Simulation summary

Crystal  Space group  System  Theory  V/N [Å³/atom]
CsTl2AcI6  #146  -  r2SCAN+rVV10  51.1
V6RhSi  #200  -  vdW-DF3-opt1  12.9
CaY2SnO6  R3  +4.5% biaxial strain in the (10-10) plane  HSE06  14.6
RbBiSTe  #160  -  r2SCAN  33.8
HfNiP  P-6m2  -1.2% biaxial strain in the (0001) plane  PBEsol  13.9
Hf3VCo4  #123  -1% (001) biaxial strain  PBEsol  14.2
U2SbTe  #123  -  r2SCAN  32.2
inverse spinel Mg2SnO4  #74  -  r2SCAN  11.5
Y4GeSi3  #25  -  r2SCAN  22.0
Cs3Mo15Te17  #176  -  r2SCAN  29.1
ScSn2TaO6  #38  -  r2SCAN  13.9
Ca4PdZn  P4/mmm  -  r2SCAN  29.2
LiMg2Ag  Fm-3m  -  r2SCAN  18.3
HfSnS4  #164  +0.5% (0001) biaxial strain  r2SCAN+D3(BJ)  22.7
full-Heusler TaRu2Al  -  -  r2SCAN  14.5
InGaSeS  #6  -  r2SCAN+SOC  30.0